Crystal & Space group & Functional & Result \\
\hline
Sr$_{2}$Rh & #225 & PET-OMat-S (machine-learned potential) & lowest ω$_{opt}$(Γ) (< 0 if imaginary) 96.00 cm-1 \\
HfPtNiCu & F-43m & HSE06 & lowest ω$_{opt}$(Γ) (< 0 if imaginary) 121.2 cm-1 \\
In$_{2}$AlAs$_{2}$Sb & #119 & r²SCAN & lowest ω$_{opt}$(Γ) (< 0 if imaginary) 44.36 cm-1; average lattice thermal conductivity at 300 K 11.51 W m-1 K-1; in-plane (⊥ c) lattice thermal conductivity at 300 K 13.43 W m-1 K-1; average lattice thermal conductivity of the isotopically pure crystal at 300 K 11.54 W m-1 K-1 \\
HfZr$_{2}$S$_{4}$Se$_{2}$ & #164 & HSE06+D3(BJ) & lowest ω$_{opt}$(Γ) (< 0 if imaginary) 25.93 cm-1 \\